Simulation summary

Pd15CuZn4 (space group P4/mmm) was studied in DFT (r2SCAN), where its L* (CIELAB colour) equals 83, its CIELAB red-green coordinate a* equals 0.00, its yellowness (b*) equals 1 and its CIELAB chroma C* equals 1. LaNiSi<sub>2</sub> (space group Cmmm) was studied in DFT (r2SCAN), where its L* (CIELAB colour) equals 78, its CIELAB red-green coordinate a* equals -1, its yellowness (b*) equals 7 and its CIELAB chroma C* equals 7. Ru<sub>9</sub>VW<sub>2</sub> (space group P4/mmm) was studied in DFT (r2SCAN), where its L* (CIELAB colour) equals 86, its CIELAB red-green coordinate a* equals -2, its yellowness (b*) equals 1 and its CIELAB chroma C* equals 2. Within DFT (r2SCAN), Ge<sub>2</sub>MgPd<sub>2</sub>Th (space group P-3m1) is found to have a L* (CIELAB colour) of 72, a CIELAB red-green coordinate a* of -3, a yellowness (b*) of 1 and a CIELAB chroma C* of 4. GaLa<sub>6</sub>Si<sub>2</sub> (space group Immm) was studied in DFT (r2SCAN), where its L* (CIELAB colour) equals 80, its CIELAB red-green coordinate a* equals -1, its yellowness (b*) equals 2 and its CIELAB chroma C* equals 2. Within DFT (r2SCAN), Al<sub>5</sub>Ga (space group P-3m1) is found to have a L* (CIELAB colour) of 96, a CIELAB red-green coordinate a* of 0.00, a yellowness (b*) of -1 and a CIELAB chroma C* of 1. Within DFT (r2SCAN), Co<sub>3</sub>Ga<sub>2</sub>Ti (space group P4/mmm) is found to have a L* (CIELAB colour) of 76, a CIELAB red-green coordinate a* of 1, a yellowness (b*) of -1 and a CIELAB chroma C* of 1. Within r2SCAN+rVV10, CdCsH (space group Cmcm) is found to have a L* (CIELAB colour) of 64, a CIELAB red-green coordinate a* of -3, a yellowness (b*) of 19 and a CIELAB chroma C* of 19. Sn<sub>2</sub>YZn (space group P4/mmm) was studied in DFT (r2SCAN), where its L* (CIELAB colour) equals 85, its CIELAB red-green coordinate a* equals 2, its yellowness (b*) equals 1 and its CIELAB chroma C* equals 2. GeInZr<sub>4</sub> (space group P4/mcc) was studied in DFT (r2SCAN), where its L* (CIELAB colour) equals 76, its CIELAB red-green coordinate a* equals -1, its yellowness (b*) equals 5 and its CIELAB chroma C* equals 5. Within DFT (r2SCAN), LaNi<sub>4</sub>Si<sub>4</sub> (space group I4/m) is found to have a L* (CIELAB colour) of 77, a CIELAB red-green coordinate a* of 3, a yellowness (b*) of 2 and a CIELAB chroma C* of 3. AuErNi<sub>4</sub> (space group F-43m) was studied in DFT (r2SCAN), where its L* (CIELAB colour) equals 84, its CIELAB red-green coordinate a* equals -2, its yellowness (b*) equals 6 and its CIELAB chroma C* equals 7. Within DFT (r2SCAN), AgBa<sub>2</sub>In<sub>3</sub>Mg<sub>4</sub> (space group P-4m2) is found to have a L* (CIELAB colour) of 75, a CIELAB red-green coordinate a* of 8, a yellowness (b*) of -3 and a CIELAB chroma C* of 8. Hf<sub>5</sub>P<sub>2</sub>Te<sub>4</sub> (space group R-3m) was studied in r2SCAN+rVV10, where its L* (CIELAB colour) equals 73, its CIELAB red-green coordinate a* equals 2, its yellowness (b*) equals 0.00 and its CIELAB chroma C* equals 2. Pd8AuBi2 (space group Imm2) was studied in DFT (r2SCAN), where its L* (CIELAB colour) equals 82, its CIELAB red-green coordinate a* equals 0.00, its yellowness (b*) equals 5 and its CIELAB chroma C* equals 5. Within DFT (r2SCAN), Cr<sub>4</sub>TaZr (space group F-43m) is found to have a L* (CIELAB colour) of 85, a CIELAB red-green coordinate a* of -3, a yellowness (b*) of 3 and a CIELAB chroma C* of 4. Ga<sub>8</sub>La<sub>2</sub>Rh (space group P4/mmm) was studied in DFT (r2SCAN), where its L* (CIELAB colour) equals 85, its CIELAB red-green coordinate a* equals -2, its yellowness (b*) equals 2 and its CIELAB chroma C* equals 3. CsCl-type PdY was studied in DFT (r2SCAN), where its L* (CIELAB colour) equals 76, its CIELAB red-green coordinate a* equals 5, its yellowness (b*) equals 17 and its CIELAB chroma C* equals 18. Within DFT (r2SCAN), AuHfSi (space group C2/m) is found to have a L* (CIELAB colour) of 77, a CIELAB red-green coordinate a* of -2, a yellowness (b*) of 2 and a CIELAB chroma C* of 3. Within r2SCAN+rVV10, 2H-Te<sub>2</sub>V is found to have a L* (CIELAB colour) of 70, a CIELAB red-green coordinate a* of 0.00, a yellowness (b*) of -3 and a CIELAB chroma C* of 3. CSc<sub>8</sub>Se<sub>3</sub>Te<sub>3</sub> (space group R-3m) was studied in DFT (r2SCAN), where its L* (CIELAB colour) equals 60, its CIELAB red-green coordinate a* equals 10, its yellowness (b*) equals 8 and its CIELAB chroma C* equals 13. Zn7Ga3 (space group C2/m) was studied in DFT (r2SCAN), where its L* (CIELAB colour) equals 91, its CIELAB red-green coordinate a* equals 0.00, its yellowness (b*) equals -2 and its CIELAB chroma C* equals 2. Within DFT (r2SCAN), Ge<sub>4</sub>Si<sub>2</sub>Sr<sub>3</sub> (space group C2/m) is found to have a L* (CIELAB colour) of 69, a CIELAB red-green coordinate a* of 2, a yellowness (b*) of -7 and a CIELAB chroma C* of 7. Within DFT (r2SCAN), Ca<sub>8</sub>RhZn<sub>2</sub> (space group C2/m) is found to have a L* (CIELAB colour) of 80, a CIELAB red-green coordinate a* of 0.00, a yellowness (b*) of 4 and a CIELAB chroma C* of 4.